Calculations on ordered Rb<sub>2</sub>S<sub>0.5</sub>Se<sub>0.5</sub> (space group P4/mmm, #123) ((001) in-plane biaxial strain of +1%) with GGA-PBEsol yield a lowest optical phonon at the zone centre (negative if imaginary) of 47.03 cm⁻¹, a mean electronic relative permittivity of 3.335, a long-wavelength refractive index (mean over directions) of 1.826 and a birefringence (extraordinary less ordinary index) of -0.001.